Task: estimate the r²SCAN result for a (112)-oriented surface of BaCaSn6 [P4/mmm, tetragonal].
Answer: work function Φ 3.40 eV

Q: What does PBEsol give for YSH [P-6m2, hexagonal] (under biaxial strain of +1.6% in the (11-20) plane)?
A: The theoretical direct gap E_g,dir is 1.923 eV.